Calculated properties

* CsTaF6 [R-3], (14-50) surface: r²SCAN+rVV10 surface energy per unit area 0.21 J m-2
* tetragonal bismuth nickel oxide Bi2NiO6 [P42/mnm], temp. 600 K: r²SCAN+U median MFP of heat-carrying phonons 23 nm, median phonon group velocity (heat-carrying modes) 2.7 km/s, median phonon scattering time for heat-carrying modes 7.5 ps